DFT results

According to PBEsol, VAu2 [Cmcm] (remark: doubtful: the cell's symmetry or starting geometry may have kept it from a lower structure) has a mean nearest-neighbour distance of 2.748 Å, a shortest center-to-vertex distance in the V coordination polyhedron of 2.754 Å and a longest V bond length in the first coordination shell of 2.836 Å. At the r2SCAN with HSE06 band edges level, the point defect V_{Ta} in Pt1 Ru1 Sn2 Ta2 [I-42d] shows a (+/0) level relative to the valence band maximum of 0.22 eV, a (+/0) level's depth below the conduction band minimum of 1.22 eV, a (0/−) level relative to the valence band maximum of 0.32 eV, a (0/−) level's depth below the conduction band minimum of 1.12 eV, a (−/2−) level relative to the valence band maximum of 0.74 eV and a (−/2−) level's depth below the conduction band minimum of 0.70 eV.